Simulation summary

Calculations on KAuSi2 (potassium gold silicide) in P4/mmm with r2SCAN meta-GGA yield a formation enthalpy of 0.38 eV atom⁻¹. Calculations on NaBi3O6 (sodium bismuth oxide) in R3 with r²SCANh yield a formation enthalpy of -1.18 eV atom⁻¹. With r²SCAN+rVV10, we obtain for In5SnBi4 in P4/mmm a formation enthalpy of 0.09 eV atom⁻¹. With r2SCAN meta-GGA, we obtain for Mg2CuAu8 in Immm a formation enthalpy of -0.26 eV atom⁻¹.